## PbSiP$_{2}$ in P3m1
PET-MAD-S 1.6 (machine-learned potential) results
cell volume (Z = 1): 110.9 Å³

## Ti7Co in Pm-3
MACE-MPA-0 (machine-learned potential) results
volume of the conventional unit cell: 126.0 Å³
number of atoms in the cell: 8
volume per atom: 15.75 Å³

## Na$_{3}$LiCrSbO$_{6}$ in C2
r2SCAN+U results
unit cell volume: 256.3 Å³
number of formula units Z: 2

## PrV4In4Al4 in I4/mmm
GGA-PBE results
unit cell volume: 502.6 Å³
number of atoms in the cell: 26

## Sc5InN6 in P-3m1
GGA-PBEsol results
volume of the conventional unit cell: 136.5 Å³
number of atoms in the cell: 12
volume per atom: 11.38 Å³

## RuIr$_{2}$NbO$_{8}$ in Imm2
GGA-PBEsol results
unit-cell volume: 260.9 Å³
number of atoms in the cell: 24
volume per atom: 10.87 Å³

## Ru2Ni in I4/mmm
vdW-DF-C09 results
cell volume V (Z = 2): 75.53 Å³
volume per atom: 12.59 Å³

## tetragonal CaBeTiPb2 in P4/nmm
PET-OMat-S (machine-learned potential) results
unit cell volume: 237.6 Å³
number of formula units Z: 2

## RuCuAl$_{2}$ in Cmmm
MACE-MPA-0 (machine-learned potential) results
unit cell volume: 213.3 Å³
number of atoms in the cell: 16
volume per atom: 13.33 Å³

## La$_{6}$C$_{2}$InSb in Fm$\bar{3}$m
r²SCAN results
volume of the conventional unit cell: 1138 Å³
number of atoms in the cell: 40
volume per atom: 28.45 Å³

## NaGaBr$_{3}$ in C2/m
GGA-PBEsol results
cell volume: 684.2 Å³
number of atoms in the cell: 20

## LaRh3B in Pm-3m
SevenNet-l3i5 (machine-learned potential) results
volume of the conventional unit cell: 78.93 Å³
number of atoms in the cell: 5
volume per atom: 15.79 Å³

## Au$_{3}$Ag$_{2}$Cu$_{2}$In$_{2}$ in P3m1
GGA-PBEsol results
unit cell volume: 149.5 Å³
number of atoms in the cell: 9
volume per atom: 16.61 Å³

## Ba$_{6}$Bi$_{3}$O$_{2}$ in I4/mmm
LDA results
unit cell volume: 756.0 Å³
number of atoms in the cell: 22

## CdZn$_{3}$P$_{8}$ in C2
r2SCAN+rVV10 results
unit cell volume: 974.4 Å³
number of formula units Z: 4

## Y$_{3}$C in R$\bar{3}$m
r2SCAN+SOC results
conventional cell volume (hexagonal axes, Z = 3): 309.1 Å³
volume per atom: 25.76 Å³